DFT results

Formula & Space group & Case & Functional & Sommerfeld constant [mJ/(mol K²)] \\
\hline
rhombohedral TiIrO3 & R3c & - & PBEsol+DMFT & 34.485 \\
orthorhombic CaRhFeAsP & Imm2 & shear strain of +0.75% between the [010] and [001] directions & PBEsol+DMFT & 8.115 \\
monoclinic ordered Ta0.5Nb0.5Co5 & C2/m & - & PBEsol+DMFT & 56.580 \\
WFeIr2 & P4/mmm & on the lattice of NbFeIr2 & PBEsol+DMFT & 8.784 \\
Ru2PdAl3 & Cmmm & - & PBEsol+DMFT & 2.964 \\
cubic TbCo4Au & F-43m & - & PBEsol+DMFT & 113.64 \\
W2Mo2Si7Ge & I4mm & - & PBEsol+DMFT & 2.30 \\
ZrTi3Cu2Au6 & I4mm & - & PBEsol+DMFT & 32.28 \\
tetragonal Pt4Ni5 & I4/mmm & +1.6% (001) biaxial strain & PBEsol+DMFT & 81.477 \\
NiAsS & Pca21 & (100) surface, 8.4 Å film & PBEsol+DMFT & 5.466 \\
cubic Ba2IrPdO6 & Fm-3m & in the unit cell of Ba2IrNiO6 & PBEsol+DMFT & 46.10 \\
hexagonal Co3Pd & P-6m2 & - & PBEsol+DMFT & 87.24 \\